## LiNbO3-type ZnGeO3 (space group R3c)
at 0 K, r²SCAN results
largest clamped electro-optic coefficient: 0.54 pm/V
maximum clamped electro-optic figure of merit n³r: 4.7 pm/V
maximum clamped EO figure of merit n³r/εr (εr in the field direction): 0.25 pm/V

## TaHfC2 (space group P4/mmm)
DFT (PBE) results
lowest q = 0 optical phonon frequency ν_opt (minus sign if imaginary): 155.4 1/cm

## CsNaTiO3 (space group Cmcm)
HSE06 hybrid DFT results
computed bandgap energy: 5.2 eV

## FeB-type LaSi (space group Pnma)
r2SCAN meta-GGA results
transport spin polarization (negative if minority spins dominate): 0.0 %